SrHfSiO5 in C2/c
functional: r2SCAN shifted to the HSE06 gap
direct absorption onset at α = 1 μm⁻¹: 6.83 eV
calculated absorption threshold measured from the band-gap energy: 0.36 eV
direct absorption onset at α = 10 μm⁻¹: 7.17 eV
optical absorption coefficient for vertical transitions at a wavelength of 589 nm: 0.00 per μm
ideal solar cell efficiency for a 0.5 μm thick absorber with direct absorption only: 0.0 %

Fe2Co3Ni in Cmmm
functional: r2SCAN meta-GGA
remark: metallic, and in good metals electrons carry most of the heat
Pugh's ratio B/G: 2.06
P-wave velocity VP: 6.22 km s⁻¹
transverse sound velocity: 3.38 km s⁻¹
mean sound velocity vm: 3.77 km s⁻¹
Debye temperature: 502 K
minimum phonon thermal conductivity: 1.4 W/m·K

YSc5Cu6 in Immm
functional: r2SCAN meta-GGA
hyperbolic bandwidth: 0.00 eV
average interband ε₂ between 800 and 2500 nm: 27

BaPd2As2 in I4/mmm
functional: r2SCAN meta-GGA
shortest Pd–As bond length: 2.54 Å
shortest Ba–As bond length: 3.41 Å

β-BiNbO4, electrons
functional: HSE06 + SOC
Seebeck coefficient at 600 K and a carrier concentration of 1e+18 cm⁻³: -762 uV/K
Seebeck coefficient at 600 K and a carrier concentration of 1e+19 cm⁻³: -564 uV/K
Seebeck coefficient at 600 K and a carrier concentration of 1e+20 cm⁻³: -366 uV/K
Seebeck coefficient at 600 K and a carrier concentration of 1e+21 cm⁻³: -168 uV/K

tetragonal Sn (100) grown on orthorhombic Nb2C (011)
functional: r2SCAN+rVV10
W_sep: 2.30 J/m^2
minimum interfacial distance: 2.36 Å
Φ(Sn) − Φ(Nb2C): 0.143 eV

Tl3La2YS6 in C2/m
functional: r2SCAN+rVV10
E above hull: 14 meV atom⁻¹
atomisation energy per atom: 4.92 eV per atom
ρ_calc: 5.83 g cm⁻³
ΔHf (incl. SOC): -1.692 eV per atom

NaAg2BiBr4Cl2 in P1
functional: TM
remark: doubtful
direction-averaged hole mass mh (harmonic mean): 1.228 mₑ

Remeika phase Tb3Co4Sn13
functional: r2SCAN meta-GGA
shortest Co–Sn bond length: 2.58 Å
smallest tin–tin separation d_min: 3.00 Å
shortest Tb–Sn bond length: 3.29 Å

Ba3Pd2Zn4 in C2/m
functional: r2SCAN meta-GGA
46 component of the elastic stiffness tensor in Voigt notation: 1.9 GPa

Ca2Sc3S6 in C2/m
functional: v2-sregTM
electronic DOS in a window of about ±0.4 eV centered on the Fermi energy: 0.317 states/eV per atom

Cs2MgMnBr6 in R-3m
functional: r2SCAN+U+rVV10
calculated band-gap energy: 3.7 eV